DFT results

Ba3Cu (Cmcm, #63) by r2SCAN+rVV10 → interlayer distance in the bulk crystal 7.27 angstrom, distance of closest approach between atoms of different layers 4.47 angstrom
lanthanum tritelluride (LaTe3) (Cmcm, #63) by r2SCAN+rVV10 → interlayer distance in the bulk crystal 13.31 angstrom, distance of closest approach between atoms of different layers 4.35 angstrom
Pt2Te (Cmcm, #63) by r2SCAN+rVV10 → interlayer distance in the bulk crystal 8.02 angstrom, distance of closest approach between atoms of different layers 3.70 angstrom
As3Se4 (C2/m, #12) by r2SCAN+rVV10 → interlayer distance in the bulk crystal 12.36 angstrom, distance of closest approach between atoms of different layers 3.56 angstrom